Computed values

crystal, symmetry, system, method, remark, result
Ir2Ta, C2/m, Ir-193 Mossbauer data, r²SCAN, -, mean isomer shift against Ir metal 0.53 mm/s
AlZn2La5, I4/mcm, -, r²SCAN, -, "electrons per atom (filled shells, La 5d) 2.4; band centre from the Fermi level (filled shells, La 5d) -1.23 eV; electrons per atom (filled shells, La 4f) 0.1; band centre from the Fermi level (filled shells, La 4f) -0.73 eV; electrons per atom (filled shells, Zn 3d) 9.9; band centre from the Fermi level (filled shells, Zn 3d) -7.12 eV"
Pb4AlSb3O13, R3m, -, r²SCAN, -, quadrupole coupling size (Sb) 178 MHz; highest NQR line (Sb) 53.4 MHz
Al4BAs3P2, R3m, -, HSE06, -, calculated band gap 1.3 eV
cubic GaAs, -, As–In complex (AsGa–InGa), HSE06, shallow levels aren't counted, highest stable charge 2 e; lowest stable charge 0 e
Ge3Si2C, I-4m2, -, GFN1-xTB (tight binding), -, lowest optical phonon at the zone centre (negative if imaginary) 61.54 cm⁻¹
wurtzite-derived WZn3N4, -, -, DD-RSH-CAM with spin-orbit coupling, -, calculated excess of the least direct gap over the band gap by DD-RSH-CAM 0.24 eV
Li3FrS2, P-3m1, -, rSCAN, -, energy of formation -1.1 eV/atom
NdPdAs, P63/mmc, electrons, HSE06, -, highest power factor over relaxation time (300 K) 5.0 ×10¹⁰ W/(m K² s); highest power factor over relaxation time (600 K) 16 ×10¹⁰ W/(m K² s); highest power factor over relaxation time (900 K) 21 ×10¹⁰ W/(m K² s)
UNa2O4, Pbam, -, r²SCAN, -, calculated least direct gap with spin-orbit coupling 1.88 eV
Ag5SbSe4, Immm, -, r²SCAN, -, bulk over shear modulus 4.23; longitudinal sound speed 3.36 km/s; transverse sound speed 1.42 km/s; mean sound speed 1.61 km/s; Debye temperature 167 K; minimum lattice thermal conductivity 0.42 W/(m K)
C12H6Br4, C2/c, -, r2SCAN+rVV10, -, mean electron mass 1.80 m_e
ZnGa2SiAs4, I-42m, electrons, r2SCAN with spin–orbit coupling, -, Seebeck coefficient at 600 K (doping 1e+18 per cm³) -454 μV/K; Seebeck coefficient at 600 K (doping 1e+19 per cm³) -264 μV/K; Seebeck coefficient at 600 K (doping 1e+20 per cm³) -128 μV/K; Seebeck coefficient at 600 K (doping 1e+21 per cm³) -80 μV/K
Y3AlC3, Pmma, -, r2SCAN+rVV10, -, elastic constant (C44) 54.4 GPa; elastic constant (C55) 53.5 GPa; elastic constant (C66) 52.2 GPa
rhombohedral Bi, R-3m, under biaxial strain of +0.8% in the (11-20) plane, r²SCAN, -, lowest optical phonon at the zone centre (negative if imaginary) 88.49 cm⁻¹
NpEuBa2O6, P2_1/c, -, r²SCAN, -, nearest neighbours (Np–O) 2.10 Å; nearest neighbours (Eu–O) 2.36 Å; nearest neighbours (Ba–O) 2.68 Å
CuY3O6, P-1, p-type conduction, HSE06 with spin–orbit coupling, -, highest power factor over relaxation time (300 K) 24 ×10¹⁰ W/(m K² s); highest power factor over relaxation time (600 K) 37 ×10¹⁰ W/(m K² s); highest power factor over relaxation time (900 K) 47 ×10¹⁰ W/(m K² s)
ordered Sn0.5Ge0.25Si0.25, C2, +1.2% [100] uniaxial strain, r²SCAN, -, lattice constant a 8.692 Å; lattice constant b 8.588 Å; lattice constant c 7.341 Å; density 5.041 g/cm³; mean distance to the nearest neighbour 2.512 Å; shortest distance from Si to its first shell of neighbours 2.384 Å
Cr2La3N6, I4/mmm, -, r²SCAN, -, plasma frequency 2.68 eV; rms Fermi velocity 3.22 ×10⁵ m/s; resistivity times mean free path 23.0 ×10⁻¹⁶ Ω m²; lowest plasma frequency 0.26 eV; highest plasma frequency 3.27 eV; resistivity times mean free path along best axis 15.4 ×10⁻¹⁶ Ω m²
TiNi2Na2S4, C2/m, -, r2SCAN with spin–orbit coupling, -, "orbital moments (spins along b, Ni) 0.063 μB"
AgCaCl3, C2/m, -, r2SCAN with spin–orbit coupling, -, valence spin splitting 0.00 meV; valence spin splitting coefficient α 0.00 eV Å; conduction spin splitting 0.00 meV; conduction spin splitting coefficient α 0.00 eV Å
BiGa4Ag, C2/m, -, r²SCAN, -, field gradient Vzz (Ag) -3.86 ×10²¹ V/m²; field gradient's asymmetry (Ag) 0.18; field gradient Vzz (Bi) -21.3 ×10²¹ V/m²; field gradient's asymmetry (Bi) 0.48; quadrupole coupling size (Bi) 218 MHz; highest NQR line (Bi) 35.6 MHz
TcSr3O6, P2_1/c, -, r²SCAN, -, states at the Fermi level per eV per atom of its element (Sr 4d) 0.039; states at the Fermi level per eV per atom of its element (Tc 4d) 1.02; states at the Fermi level per eV per atom of its element (O 2p) 0.13
amorphous Ge26Sn10Se64, -, -, r2SCAN+rVV10, a learned potential made the glass; its conductivities tend to be high, Cahill-Pohl minimum thermal conductivity at 300 K 0.27 W/(m K); Cahill-Pohl minimum thermal conductivity at high temperature 0.27 W/(m K); longitudinal speed of sound 2.25 km/s; transverse speed of sound 1.21 km/s
Co2ScAs2, P4/nmm, -, r²SCAN, -, unscreened plasma energy of free electrons 4.06 eV; least unscreened plasma energy over polarisations 2.90 eV; lowest plasmon 19.61 eV; sunlight absorbed by an opaque piece 47 %; daylight through a 10 nm film 23 %; width of hyperbolic range 0.00 eV
C3H3F3NNaO3S, Pnma, -, r2SCAN+rVV10, -, mean electron mass 4.80 m_e
A15 Ta3Ge, -, -, r²SCAN, -, nearest neighbours (Ta–Ta) 2.57 Å; nearest neighbours (Ta–Ge) 2.88 Å
Bi3Ba6P, P2_1/c, -, r2SCAN+rVV10 shifted to the HSE06 gap, -, refractive index at long wavelengths 2.97; electronic permittivity 8.84; refractive index at 589 nm 3.75; birefringence at long wavelengths 0.098; birefringence at 589 nm 0.213; onset of direct absorption at 1 per μm 1.14 eV
Ge13Sb13Te32, P1, -, r2SCAN+rVV10, -, "electrons per atom (filled shells, Ge 4s) 1.8; band centre from the Fermi level (filled shells, Ge 4s) -7.73 eV; electrons per atom (filled shells, Ge 4p) 2.2; electrons per atom (filled shells, Sb 5s) 1.9; band centre from the Fermi level (filled shells, Sb 5s) -9.45 eV; electrons per atom (filled shells, Sb 5p) 2.8"
BiBaLi, P-6m2, -, AM05, -, energy of formation -0.8 eV/atom
ordered Ga0.2Al0.8Sb, I-4, "temperature: 900, bands: hse06, carriers: holes, doping: 19", perturbation theory (r2SCAN), -, "electronic permittivity, as AMSET was given it 10.9"
BaZnP2O7, P-1, "N on O's site, site 2i at 0.27 0.63 0.09, in the growth that favours it most", r2SCAN with HSE06 band edges, -, formation energy with Fermi level in mid gap 1.33 eV